NpBr$_{4}$ (P2/c, no. 13)
functional: r²SCAN+rVV10
E$_{hull}$: 15 meV atom⁻¹
cohesive energy E$_{c}$: 3.75 eV/atom
density ρ: 5.27 g/cm³

RbPbNbSe$_{4}$ (P2$_{1}$/m, no. 11)
functional: r²SCAN+rVV10
E$_{hull}$: 41 meV atom⁻¹
cohesive energy E$_{c}$: 4.03 eV/atom
density ρ: 5.18 g/cm³
formation energy per atom including spin-orbit coupling: -0.923 eV/atom

CHKN$_{2}$ (P2$_{1}$2$_{1}$2$_{1}$, no. 19)
functional: r²SCAN+rVV10
E$_{hull}$: 21 meV atom⁻¹
cohesive energy E$_{c}$: 4.52 eV/atom
density ρ: 1.91 g/cm³

C24H38N2O4 (P-1)
functional: r²SCAN+rVV10
E$_{hull}$: 86 meV atom⁻¹
cohesive energy E$_{c}$: 4.60 eV/atom
density ρ: 1.24 g/cm³

Ti$_{2}$V$_{2}$O$_{7}$ (P1, no. 1)
functional: r²SCAN+U
E$_{hull}$: 86 meV atom⁻¹
density ρ: 3.86 g/cm³

Tl$_{2}$Pb$_{2}$Te$_{3}$ (C2/m, no. 12)
functional: r²SCAN+rVV10
E$_{hull}$: 66 meV atom⁻¹
cohesive energy E$_{c}$: 3.00 eV/atom
density ρ: 8.12 g/cm³
formation energy per atom including spin-orbit coupling: -0.299 eV/atom

C6H10BaNiO11 (Cc)
functional: r²SCAN+U+rVV10
E$_{hull}$: 70 meV atom⁻¹
density ρ: 2.57 g/cm³

RbKTeF$_{6}$ (P3, no. 143)
functional: r2SCAN
E$_{hull}$: 11 meV atom⁻¹
cohesive energy E$_{c}$: 3.66 eV/atom
density ρ: 4.02 g/cm³
formation energy per atom including spin-orbit coupling: -2.635 eV/atom

Ca(SH)I (P6$_{3}$mc, no. 186)
functional: r²SCAN+rVV10
E$_{hull}$: 15 meV atom⁻¹
cohesive energy E$_{c}$: 3.64 eV/atom
density ρ: 3.08 g/cm³
formation energy per atom including spin-orbit coupling: -1.358 eV/atom

Na$_{2}$UPuBr$_{8}$ (P2/m, no. 10)
functional: r²SCAN+U
E$_{hull}$: 39 meV atom⁻¹
density ρ: 4.65 g/cm³

TlCuUTe$_{3}$ (Cmcm, no. 63)
functional: r²SCAN+rVV10
E$_{hull}$: 0.0 meV atom⁻¹
cohesive energy E$_{c}$: 3.99 eV/atom
density ρ: 8.01 g/cm³
formation energy per atom including spin-orbit coupling: -0.629 eV/atom

Ce$_{2}$NBr$_{3}$ (I4$_{1}$/a, no. 88)
functional: r²SCAN+U
E$_{hull}$: 0.0 meV atom⁻¹
density ρ: 5.38 g/cm³